Task: estimate the r2SCAN+rVV10 result for orthorhombic Cu2HgSiTe2Se2 (space group Fmm2).
Answer: isochoric heat capacity (50 K) 83.2 J/(mol K), isochoric heat capacity (100 K) 139.2 J/(mol K), isochoric heat capacity (200 K) 177.6 J/(mol K), isochoric heat capacity (298 K) 188.8 J/(mol K), isochoric heat capacity (600 K) 196.8 J/(mol K) and isochoric heat capacity (1000 K) 198.4 J/(mol K)

Task: estimate the r2SCAN+rVV10 result for monoclinic Y2ScIn3Se6 (space group C2/m).
Answer: isochoric heat capacity (50 K) 144 J/(mol K), isochoric heat capacity (100 K) 234 J/(mol K), isochoric heat capacity (200 K) 280 J/(mol K), isochoric heat capacity (298 K) 290 J/(mol K), isochoric heat capacity (600 K) 296 J/(mol K) and isochoric heat capacity (1000 K) 299 J/(mol K)

Q: What does r2SCAN+rVV10 give for tetragonal Ag2ScInSe4 (space group I-4)?
A: The isochoric heat capacity (50 K) is 89.6 J/(mol K), the isochoric heat capacity (100 K) is 144.8 J/(mol K), the isochoric heat capacity (200 K) is 180.8 J/(mol K), the isochoric heat capacity (298 K) is 190.4 J/(mol K), the isochoric heat capacity (600 K) is 197.6 J/(mol K) and the isochoric heat capacity (1000 K) is 198.4 J/(mol K).

Task: estimate the r2SCAN result for orthorhombic CsPO2F2 (space group Pnma).
Answer: isochoric heat capacity (50 K) 54.6 J/(mol K), isochoric heat capacity (100 K) 72.6 J/(mol K), isochoric heat capacity (200 K) 94.8 J/(mol K), isochoric heat capacity (298 K) 110.4 J/(mol K), isochoric heat capacity (600 K) 133.2 J/(mol K) and isochoric heat capacity (1000 K) 142.8 J/(mol K)

Task: estimate the r2SCAN result for monoclinic LiAg3Ir2O6 (space group C2/m).
Answer: isochoric heat capacity (50 K) 61 J/(mol K), isochoric heat capacity (100 K) 122 J/(mol K), isochoric heat capacity (200 K) 202 J/(mol K), isochoric heat capacity (298 K) 242 J/(mol K), isochoric heat capacity (600 K) 282 J/(mol K) and isochoric heat capacity (1000 K) 293 J/(mol K)

Task: estimate the r2SCAN result for tetragonal KHF2.
Answer: isochoric heat capacity (50 K) 22.8 J/(mol K), isochoric heat capacity (100 K) 48.0 J/(mol K), isochoric heat capacity (200 K) 62.8 J/(mol K), isochoric heat capacity (298 K) 69.6 J/(mol K), isochoric heat capacity (600 K) 84.4 J/(mol K) and isochoric heat capacity (1000 K) 92.8 J/(mol K)
Experiment gives it a heat capacity of 18.39 cal/(mol K) (298 K).

Task: estimate the r2SCAN result for orthorhombic CaMgSnO4 (space group Imma).
Answer: isochoric heat capacity (50 K) 14.0 J/(mol K), isochoric heat capacity (100 K) 48.3 J/(mol K), isochoric heat capacity (200 K) 105.7 J/(mol K), isochoric heat capacity (298 K) 135.1 J/(mol K), isochoric heat capacity (600 K) 163.1 J/(mol K) and isochoric heat capacity (1000 K) 170.1 J/(mol K)

Task: estimate the r2SCAN result for orthorhombic AgMnSnSe4 (space group Imma).
Answer: isochoric heat capacity (50 K) 71.4 J/(mol K), isochoric heat capacity (100 K) 128.8 J/(mol K), isochoric heat capacity (200 K) 160.3 J/(mol K), isochoric heat capacity (298 K) 168.0 J/(mol K), isochoric heat capacity (600 K) 172.9 J/(mol K) and isochoric heat capacity (1000 K) 174.3 J/(mol K)